At the r2SCAN level, FeCo₃Al₂ [P-3m1, no. 164] shows an E_f of -0.4 eV/atom. At the LDA level, AlSiCN [P3m1] (-0.8% uniaxial strain along [11-20]) shows a volume per atom of 10 Å³/atom. According to PBEsol, hexagonal diamond silicon (+1.5% equibiaxial strain in (0001), other strain components zero) has a wavenumber of the lowest-lying optical phonon at the Brillouin zone centre (negative if imaginary) of 97.08 cm⁻¹. According to r2SCAN, Au2F [C2] has a reflectance (λ = 450 nm) of 33 %, a reflectance (λ = 550 nm) of 38 %, a reflectance (λ = 633 nm) of 44 % and a reflectance (λ = 650 nm) of 45 %.